Task: estimate the r²SCAN+rVV10 and r²SCAN result for Ca₃As₂P (P6̄2m) (remark: signs depend on the cell's orientation).
Answer: piezoelectric stress coefficient (e11) -0.02 C/m²

Task: estimate the r²SCAN result for SrAl₂As₂O₇ (R32) (remark: signs depend on the cell's orientation).
Answer: piezoelectric stress coefficient (e11) 0.32 C/m² and piezoelectric stress coefficient (e14) -0.02 C/m²

Task: estimate the r²SCAN+rVV10 and r²SCAN result for CdSbP (C2) (remark: signs depend on the cell's orientation).
Answer: piezoelectric stress coefficient (e34) 0.01 C/m² and piezoelectric stress coefficient (e36) -0.13 C/m²

Q: What does r²SCAN+rVV10 and PBEsol+U give for AgCrP₂Se₆ (C2) (remark: signs depend on the cell's orientation)?
A: The piezoelectric stress coefficient (e34) is 0.02 C/m² and the piezoelectric stress coefficient (e36) is 0.00 C/m².

Task: estimate the r²SCAN+U and HSE06 result for NiCoV₄O₁₂ (P1) (remark: signs depend on the cell's orientation).
Answer: piezoelectric stress coefficient (e11) 0.04 C/m², piezoelectric stress coefficient (e12) 0.01 C/m², piezoelectric stress coefficient (e13) 0.02 C/m², piezoelectric stress coefficient (e14) 0.00 C/m², piezoelectric stress coefficient (e15) 0.03 C/m² and piezoelectric stress coefficient (e16) -0.02 C/m²

Task: estimate the r²SCAN result for RuSbAs (Pmn2₁) (remark: signs depend on the cell's orientation).
Answer: piezoelectric stress coefficient (e15) -0.04 C/m², piezoelectric stress coefficient (e24) -0.03 C/m², piezoelectric stress coefficient (e31) -0.18 C/m², piezoelectric stress coefficient (e32) 0.15 C/m² and piezoelectric stress coefficient (e33) -0.13 C/m²

Q: What does r²SCAN+rVV10 and HSE06 give for AgVP2Se6 (P1) (remark: signs depend on the cell's orientation)?
A: The piezoelectric stress coefficient (e21) is -0.16 C/m², the piezoelectric stress coefficient (e22) is 0.11 C/m², the piezoelectric stress coefficient (e23) is 0.02 C/m², the piezoelectric stress coefficient (e24) is 0.01 C/m², the piezoelectric stress coefficient (e25) is -0.01 C/m² and the piezoelectric stress coefficient (e26) is 0.01 C/m².

Q: What does r²SCAN+rVV10 and r²SCAN give for Hg₂CdS₃ (Cc) (remark: signs depend on the cell's orientation)?
A: The piezoelectric stress coefficient (e31) is 0.34 C/m², the piezoelectric stress coefficient (e32) is 0.36 C/m², the piezoelectric stress coefficient (e33) is -0.70 C/m² and the piezoelectric stress coefficient (e35) is -0.01 C/m².

Q: What does r²SCAN+U and HSE06 give for Cu₈Fe₂O₅(PO₄)₄ (C2) (remark: signs depend on the cell's orientation)?
A: The piezoelectric stress coefficient (e14) is -0.15 C/m², the piezoelectric stress coefficient (e16) is -0.06 C/m², the piezoelectric stress coefficient (e21) is -0.08 C/m², the piezoelectric stress coefficient (e22) is -0.15 C/m², the piezoelectric stress coefficient (e23) is -0.01 C/m² and the piezoelectric stress coefficient (e25) is -0.07 C/m².